DFT results

A vacancy on the oxygen sublattice (V_O) in Al₂La₄O₉ (P2₁/c, #14) (4e site (0.43, 0, 0.11)) was studied in DD-RSH-CAM (remark: further charges may be stable), where its (2+/+) charge transition level above the VBM equals 4.61 eV, its (2+/+) charge transition level below the CBM equals 2.60 eV, its (+/0) charge transition level above the VBM equals 5.84 eV and its donor ionization energy (+/0) equals 1.36 eV.
Fe₂CuGeC₂O₄F₁₂ (C2/c, #15) was studied in HSE06, where its calculated minimum direct band gap equals 4.62 eV.
Within BLYP, the Au₂NiSc₃(101̄0) surface (P3̄m1, #164) (12.1 Å thin film) (remark: doubtful: it includes the strain energy of another functional's geometry) is found to have an E_surf of 0.9 J/m^2.
Cs2Zn3SiAs4 (C222) was studied in r²SCAN+rVV10, where its E_above_hull equals 0.0 meV per atom, its cohesive energy per atom equals 2.84 eV/atom and its crystal density equals 5.21 g cm⁻³.
Mo2Si4O7(PO4)4 (P-1) was studied in r²SCAN+U, where its Pugh's ductility index (B/G) equals 1.06, its v_l equals 4.97 km/s, its transverse elastic wave velocity v_t equals 3.21 km/s, its v_m equals 3.52 km/s, its θ_D equals 437 K and its minimum lattice contribution to the thermal conductivity equals 1.1 W m-1 K-1.
Within PBEsol, Sc₂CuAuTe₄ (I4̄2m, #121) (remark: without LO-TO splitting) is found to have a highest-frequency Γ mode without LO–TO splitting of 239 cm-1.
Ir₃V₂MgSb₃ (Cc, #9) was studied in HSE06, where its calculated band gap E_g equals 1.2 eV.
Within r2SCAN, Pd₂Si (palladium silicide) (Pnma, #62) is found to have a rate of change of the top mode's frequency with pressure of 4.0 cm-1/GPa, a mode Grüneisen parameter γ(ω_max) of 1.76, a γ_min for phonon modes with ω ≥ 50 cm-1 of 1.2 and a K_0 of 184 GPa.
Within PBEsol, Al₄Pt₂Mg (R3̄m, #166) is found to have an average volume per atom of 16 Å3/atom.
Within r2SCAN, Al₇Mg₅O₁₆ (P2/m, #10) (remark: In frozen waves, with the same functional and other k-points, the mode nearest to the one at 146 cm⁻¹ lies at 166, so that frequency is doubtful) is found to have a percent expansion of the a axis for 1% volume expansion of 0.35, a percentage b-axis strain at 1% volumetric strain of 0.34 and a % change in c per 1% change in cell volume of 0.31.
the YLi₃As₂(112̄0) surface (P3̄m1, #164) (12.6 Å thin film) was studied in HSE06, where its mean nearest-neighbour (NN) spacing equals 2.578 Å, its z_max − z_min of the slab's atomic positions equals 11.15 Å and its shortest interatomic distance equals 2.490 Å.
Within r2SCAN, YTiSbO6 (P312) is found to have a clamped-ion dielectric permittivity ε(∞) of 4.29, an ionic contribution to the dielectric constant of 15.7, an optical index n of 2.07, an optical birefringence of 0.213, a R (below E_g) of 0.122 and an electronic polarizability volume of 14.1 Å³ per formula unit.
melt-quenched amorphous (Ta₂O₅)₀.₆₃₉(TiO₂)₀.₂₇₉(SiO₂)₀.₀₈₂ was studied in r²SCAN+rVV10 (remark: a learned potential made the glass), where its volumetric mass density equals 6.76 g cm⁻³.
Within r2SCAN, ZrAs on Si(111) is found to have an interface energy E_int of 0.46 J/m^2.
ordered CdS₀.₂₅Se₀.₂₅Te₀.₅ (C2/m, #12) was studied in PET-OMat-S (machine-learned potential), where its average volume per atom equals 26 Å3/atom.
Within r²SCAN+rVV10, C₇H₆ClN₅Zn (Cc, #9) is found to have an E_above_hull of 230 meV per atom, a cohesive energy per atom of 4.84 eV/atom and a crystal density of 1.89 g cm⁻³.